Computed values

formula & space group & functional & result \\
\hline
tantalum monoarsenide & P6_3/mmc & GGA-PBEsol & conventional cell volume (Z = 2) 67.92 Å³; volume per atom 16.98 Å³ \\
lead monotelluride & I4/mmm & r²SCAN+rVV10 & volume of the conventional unit cell (Z = 4) 290.7 Å³; volume per atom 36.34 Å³ \\
Ga5ScN6 & Cm & vdW-DF-C09 & unit cell volume (24 atoms) 289.4 Å³ \\
SrCu2GeS4 & Pmn2_1 & r²SCAN & unit cell volume (16 atoms) 339.7 Å³; volume per atom 21.23 Å³ \\
Mn2OSeI2 & Pmm2 & DFT-LDA & volume of the unit cell 139.3 Å³; number of atoms in the cell 6 \\
LiScBi & P6_3/mmc & GGA-PBE & volume of the unit cell (Z = 2) 128.6 Å³ \\
SnGeTe3 & P-31m & optB86b-vdW & unit-cell volume (10 atoms) 315.9 Å³ \\
Li2TlGaTe4 & I-4 & PBEsol+D3 & cell volume V 487.0 Å³; number of atoms in the cell 16 \\
Sr2La2O5 & P21/m & r²SCAN & unit-cell volume 1229 Å³; number of formula units Z 8; volume per atom 17.07 Å³ \\
GaAl4N2As3 & R3m & SCAN+rVV10 & volume of the unit cell (hexagonal axes) 520.4 Å³; number of formula units Z 3 \\
LiY7Ni7SiF40 & P1 & r²SCAN+U & unit cell volume 781.8 Å³; number of atoms in the cell 56; volume per atom 13.96 Å³ \\
Cd6Te5Se & Cm & Stillinger-Weber (force field) & unit cell volume 788.9 Å³; number of atoms in the cell 24 \\
FeSbTe & Pmn21 & r²SCAN & unit cell volume (6 atoms) 128.2 Å³; volume per atom 21.36 Å³ \\
barium nickel tungstate & Fm-3m & r²SCAN+U & volume of the unit cell 528.8 Å³; number of formula units Z 4 \\
barium trisulfide & P-42_1m & MACE-MPA-0+D3(BJ) (machine-learned potential) & unit-cell volume (Z = 2) 201.7 Å³ \\
M'-yttrium orthotantalate & - & GGA-PBEsol & unit cell volume (12 atoms) 145.1 Å³; volume per atom 12.09 Å³ \\